compound; symmetry; functional; formation energy from the elements [eV per atom]
rhombohedral Cs2K2P2Zn; R-3m, no. 166; SevenNet-0 (machine-learned potential); -0.38
rhombohedral CaGaLiNi; R3m, no. 160; PET-OMat-S (machine-learned potential); -0.32